Crystal, Symmetry, Method, Result
BeHgS2, P-4m2, PBEsol, cell volume 76.48 Å³; number of atoms in the cell 4; volume per atom 19.12 Å³
orthorhombic perovskite potassium metaniobate, -, LDA, cell volume (Z = 2) 124.6 Å³